Computed values

| compound | functional | remark | phonon contribution to the entropy at 300 K [k_B per atom] | zero-point vibrational energy [meV per atom] |
|---|---|---|---|---|
| amorphous Zr$_{34.8}$Ba$_{3.9}$O$_{36.8}$N$_{24.5}$ | r2SCAN+rVV10 | a learned potential made the glass | 2.41 | 66.0 |
| amorphous Sb25As23Ge12Se40 | r2SCAN+rVV10 | a learned potential made the glass | 5.04 | 25.1 |
| amorphous Zn$_{23.2}$Sn$_{12.6}$Ga$_{6.3}$O$_{57.9}$ | r2SCAN+rVV10 | a learned potential made the glass | 2.59 | 63.6 |
| amorphous Sn$_{27.3}$Mg$_{6.8}$Ga$_{1.8}$O$_{64.1}$ | r2SCAN+rVV10 | a learned potential made the glass | 2.31 | 69.3 |
| amorphous SbTeSe (atomic ratio Sb:Te:Se = 32:50:18) | r2SCAN+rVV10 | a learned potential made the glass | 5.97 | 17.7 |
| amorphous WNiSi (atomic ratio W:Ni:Si = 58:28:14) | DFT-r2SCAN | a learned potential made the glass | 3.99 | 33.8 |
| amorphous SiC:H (9 at.% Si, 54 at.% C and 37 at.% H, 2.378 g/cc) | r2SCAN+rVV10 | a learned potential made the glass; the glass is under strong stress | 0.645 | 212 |
| amorphous Zr$_{16.7}$Te$_{16.7}$O$_{66.7}$ | r2SCAN+rVV10 | a learned potential made the glass | 2.57 | 65.2 |